Computed values

* RhSnSr₄ (space group C2/c): r2SCAN cohesive energy per atom 3.07 eV atom⁻¹, crystallographic density D_x 4.38 g/cm³, ΔE_f with SOC -0.425 eV atom⁻¹
* AgF₆K₂Rb (space group P2₁/c): r2SCAN cohesive energy per atom 3.38 eV atom⁻¹, crystallographic density D_x 3.49 g/cm³
* ordered Ba₀.₀₆₂₅Sr₀.₁₈₇₅Ca₀.₇₅ (space group P4/mmm): r2SCAN cohesive energy per atom 2.00 eV atom⁻¹, crystallographic density D_x 1.95 g/cm³
* AuNpS₃Tl (space group Cmcm): r2SCAN cohesive energy per atom 4.24 eV atom⁻¹, crystallographic density D_x 7.96 g/cm³, ΔE_f with SOC -1.079 eV atom⁻¹
* SrPb2As2 (space group P-3m1): AFQMC cohesive energy per atom 3.173 eV atom⁻¹
* CsNpSeTe (space group R3m): r2SCAN+rVV10 cohesive energy per atom 4.32 eV atom⁻¹, crystallographic density D_x 6.39 g/cm³, ΔE_f with SOC -1.536 eV atom⁻¹
* PY₃ (space group Pnma): r2SCAN+rVV10 cohesive energy per atom 5.03 eV atom⁻¹, crystallographic density D_x 4.69 g/cm³
* CsF₂NpS (space group Cmcm): r2SCAN cohesive energy per atom 4.95 eV atom⁻¹, crystallographic density D_x 5.82 g/cm³